{"formula": "Sc₂AgZn", "sg": "Fm3̄m, cubic", "xc": "DFT (r2SCAN)", "formation energy relative to the convex hull [meV per atom]": 13, "cohesive energy [eV per atom]": 3.42, "density of states at the Fermi level [per eV per atom]": 0.71, "unrenormalized Sommerfeld coefficient γ0 [mJ/(mol K²)]": 6.68, "crystal density [g cm⁻³]": 5.67}
{"formula": "ZrRh₆Si₄", "sg": "P6̄m2, hexagonal", "xc": "DFT (r2SCAN)", "formation energy relative to the convex hull [meV per atom]": 0.0, "cohesive energy [eV per atom]": 6.15, "density of states at the Fermi level [per eV per atom]": 0.34, "unrenormalized Sommerfeld coefficient γ0 [mJ/(mol K²)]": 8.8, "crystal density [g cm⁻³]": 8.81}
{"formula": "LaAgGaAl₂", "sg": "Imm2, orthorhombic", "xc": "DFT (r2SCAN)", "formation energy relative to the convex hull [meV per atom]": 4, "cohesive energy [eV per atom]": 3.88, "density of states at the Fermi level [per eV per atom]": 0.27, "unrenormalized Sommerfeld coefficient γ0 [mJ/(mol K²)]": 3.10, "crystal density [g cm⁻³]": 5.93}
{"formula": "ScCoNi₄", "sg": "F4̄3m, cubic", "xc": "r2SCAN, harmonic, at constant volume", "lattice specific heat at 298 K in the harmonic approximation (r2SCAN) [J/(mol K)]": 138.6}
{"formula": "an amorphous solid of 0.2% H, 33.2% N, 66.6% Si by atoms, at 2.9 g/cm³", "xc": "r2SCAN+rVV10", "remark": "a learned potential made the glass", "S_vib at T = 300 K [k_B per atom]": 1.74, "zero-point energy (ZPE) [meV per atom]": 88.9}
{"formula": "Zr₅Ge₄", "sg": "P6₃/mcm, hexagonal", "xc": "DFT (r2SCAN)", "formation energy relative to the convex hull [meV per atom]": 36, "cohesive energy [eV per atom]": 5.77, "density of states at the Fermi level [per eV per atom]": 0.42, "unrenormalized Sommerfeld coefficient γ0 [mJ/(mol K²)]": 9.00, "crystal density [g cm⁻³]": 7.22}
{"formula": "Sc2RuInC", "sg": "P4/mmm", "xc": "DFT (r2SCAN)", "formation energy relative to the convex hull [meV per atom]": 12, "cohesive energy [eV per atom]": 5.45, "density of states at the Fermi level [per eV per atom]": 0.52, "unrenormalized Sommerfeld coefficient γ0 [mJ/(mol K²)]": 6.10, "crystal density [g cm⁻³]": 6.35}
{"formula": "Sr₂Ag₃Al₅", "sg": "Ibam, orthorhombic", "xc": "DFT (r2SCAN)", "formation energy relative to the convex hull [meV per atom]": 24, "cohesive energy [eV per atom]": 3.29, "density of states at the Fermi level [per eV per atom]": 0.42, "unrenormalized Sommerfeld coefficient γ0 [mJ/(mol K²)]": 9.9, "crystal density [g cm⁻³]": 4.80}
{"formula": "LiCa2Al", "sg": "Fm-3m", "xc": "DFT (r2SCAN)", "formation energy relative to the convex hull [meV per atom]": 0.0, "cohesive energy [eV per atom]": 2.50, "density of states at the Fermi level [per eV per atom]": 0.63, "unrenormalized Sommerfeld coefficient γ0 [mJ/(mol K²)]": 5.92, "crystal density [g cm⁻³]": 1.71}
{"formula": "BaMg₃TiN₄", "sg": "Cm, monoclinic", "xc": "DFT (r2SCAN)", "heat capacity Cv at 50 K [J/(mol K)]": 21.6, "heat capacity Cv at 100 K [J/(mol K)]": 62.1, "heat capacity Cv at 200 K [J/(mol K)]": 132.3, "heat capacity Cv at 298 K [J/(mol K)]": 170.1, "heat capacity Cv at 600 K [J/(mol K)]": 207.9, "heat capacity Cv at 1000 K [J/(mol K)]": 217.8}
{"formula": "Ti₆C₃S₂", "sg": "C2/m, monoclinic", "xc": "PBEsol+DMFT", "Sommerfeld coefficient [mJ/(mol K²)]": 12.27}
{"formula": "Heusler Co₂HfSn", "xc": "DFT (r2SCAN)", "heat capacity Cv at 50 K [J/(mol K)]": 24.0, "heat capacity Cv at 100 K [J/(mol K)]": 63.2, "heat capacity Cv at 200 K [J/(mol K)]": 88.0, "heat capacity Cv at 298 K [J/(mol K)]": 94.4, "heat capacity Cv at 600 K [J/(mol K)]": 98.4, "heat capacity Cv at 1000 K [J/(mol K)]": 99.2}
{"formula": "Sr₂B₂O₅", "sg": "P2₁/c, monoclinic", "xc": "DFT (r2SCAN)", "vib. entropy (50 K) [J/(mol K)]": 13.5, "vib. entropy (100 K) [J/(mol K)]": 48.6, "vib. entropy (200 K) [J/(mol K)]": 117.0, "vib. entropy (298 K) [J/(mol K)]": 171.0, "vib. entropy (600 K) [J/(mol K)]": 290.7, "vib. entropy (1000 K) [J/(mol K)]": 394.2}
{"formula": "Rh₇In", "sg": "Fm3̄m, cubic", "xc": "PBEsol+DMFT", "Sommerfeld coefficient [mJ/(mol K²)]": 25.432}
{"formula": "Mg₂GeBi", "sg": "R3m, rhombohedral", "xc": "r2SCAN+rVV10", "formation energy relative to the convex hull [meV per atom]": 95, "cohesive energy [eV per atom]": 2.73, "density of states at the Fermi level [per eV per atom]": 0.26, "unrenormalized Sommerfeld coefficient γ0 [mJ/(mol K²)]": 2.40, "crystal density [g cm⁻³]": 5.65, "formation energy with SOC [eV per atom]": -0.163}
{"formula": "Ba₃Ni₂O₅", "sg": "Cmcm, orthorhombic", "xc": "PET-OMat, harmonic, at constant volume, on a structure that the potential relaxed and DFT didn't", "MLIP harmonic CV(298 K) [J/(mol K)]": 220}
{"formula": "V₂MnFe", "sg": "P4/mmm, tetragonal", "xc": "DFT (r2SCAN)", "formation energy relative to the convex hull [meV per atom]": 15, "cohesive energy [eV per atom]": 4.46, "density of states at the Fermi level [per eV per atom]": 0.39, "unrenormalized Sommerfeld coefficient γ0 [mJ/(mol K²)]": 3.64, "crystal density [g cm⁻³]": 6.66}
{"formula": "VGe₂", "sg": "P6₂22, hexagonal", "case": "(0001) plane strained biaxially by +1%", "xc": "PBEsol+DMFT", "Sommerfeld coefficient [mJ/(mol K²)]": 8.088}
{"formula": "BaO", "sg": "F-43m", "xc": "r2SCAN, harmonic, at constant volume", "lattice specific heat at 298 K in the harmonic approximation (r2SCAN) [J/(mol K)]": 45.6, "observed": "BaO (Fm-3m): heat capacity 46.48 J/(mol K) (298.6 K)"}
{"formula": "Ba7Cl2F12", "sg": "P-6", "xc": "r2SCAN, quasi-harmonic to first order, at constant pressure, with the electrons' part, if any", "r2SCAN isobaric heat capacity at 300 K [J/(mol K)]": 510}
{"formula": "Nb₂Fe₃Pt₃", "sg": "Pmmm, orthorhombic", "xc": "PBEsol+DMFT", "Sommerfeld coefficient [mJ/(mol K²)]": 44.624}
{"formula": "CoPt₉Zn₂", "sg": "P4/mmm, tetragonal", "xc": "DFT (r2SCAN)", "formation energy relative to the convex hull [meV per atom]": 0.0, "cohesive energy [eV per atom]": 5.19, "density of states at the Fermi level [per eV per atom]": 0.72, "unrenormalized Sommerfeld coefficient γ0 [mJ/(mol K²)]": 20.4, "crystal density [g cm⁻³]": 18.38, "formation energy with SOC [eV per atom]": -0.271}
{"formula": "Ni₃CuInBi", "sg": "P3m1, trigonal", "xc": "PBEsol+DMFT", "Sommerfeld coefficient [mJ/(mol K²)]": 7.584}
{"formula": "WOsBe", "sg": "Ima2, orthorhombic", "xc": "r2SCAN, quasi-harmonic to first order, at constant pressure, with the electrons' part, if any", "r2SCAN isobaric heat capacity at 300 K [J/(mol K)]": 62.7}